Simulation summary

According to r²SCAN+rVV10, recoil-free γ-ray resonance absorption by tin-119 in cubic As2Sn (Pa-3) has a Sn isomer shift relative to CaSnO3 or SnO2 of 1.89 mm/s, a Mössbauer quadrupole splitting of tin of -0.01 mm/s, a principal EFG component Vzz at the Sn site of 0.085 ×10²¹ V/m² and an asymmetry parameter of the electric field gradient at Sn of 0.00.
At the r2SCAN level, recoil-free γ-ray resonance absorption by tin-119 in cubic AgAu2Sn (Fm-3m) shows a Sn isomer shift relative to CaSnO3 or SnO2 of 2.54 mm/s and a Mössbauer quadrupole splitting of tin of 0.00 mm/s.
According to r2SCAN, the 119Sn Mössbauer spectrum of Zr6AlSn (P-6m2) has a Sn isomer shift relative to CaSnO3 or SnO2 of 1.51 mm/s, a Mössbauer quadrupole splitting of tin of 0.02 mm/s, a principal EFG component Vzz at the Sn site of -0.29 ×10²¹ V/m² and an asymmetry parameter of the electric field gradient at Sn of 0.00.
According to r2SCAN, recoil-free γ-ray resonance absorption by tin-119 in tetragonal MoSnTi2 (P4/mmm) has a Sn isomer shift relative to CaSnO3 or SnO2 of 1.64 mm/s, a Mössbauer quadrupole splitting of tin of 0.71 mm/s, a principal EFG component Vzz at the Sn site of -8.53 ×10²¹ V/m² and an asymmetry parameter of the electric field gradient at Sn of 0.00.
According to r2SCAN, recoil-free γ-ray resonance absorption by tin-119 in tetragonal Pd9Sn2Y (P4/mmm) has a Sn isomer shift relative to CaSnO3 or SnO2 of 1.73 mm/s, a Mössbauer quadrupole splitting of tin of 0.07 mm/s, a principal EFG component Vzz at the Sn site of -0.87 ×10²¹ V/m² and an asymmetry parameter of the electric field gradient at Sn of 0.00.
According to r2SCAN, recoil-free γ-ray resonance absorption by tin-119 in tetragonal Ga4La2Pt3Sn (P-4m2) has a Sn isomer shift relative to CaSnO3 or SnO2 of 1.82 mm/s, a Mössbauer quadrupole splitting of tin of 1.26 mm/s, a principal EFG component Vzz at the Sn site of -15.2 ×10²¹ V/m² and an asymmetry parameter of the electric field gradient at Sn of 0.00.
According to r2SCAN, recoil-free γ-ray resonance absorption by tin-119 in hexagonal Ga3NiSn2Y3 (P-62m) has a Sn isomer shift relative to CaSnO3 or SnO2 of 1.89 mm/s, a Mössbauer quadrupole splitting of tin of 1.49 mm/s, a principal EFG component Vzz at the Sn site of -18.0 ×10²¹ V/m² and an asymmetry parameter of the electric field gradient at Sn of 0.00.
At the r2SCAN level, the 119Sn Mössbauer spectrum of LaZrSn (P4/nmm) shows a Sn isomer shift relative to CaSnO3 or SnO2 of 1.77 mm/s, a Mössbauer quadrupole splitting of tin of -0.01 mm/s, a principal EFG component Vzz at the Sn site of 0.127 ×10²¹ V/m² and an asymmetry parameter of the electric field gradient at Sn of 0.00.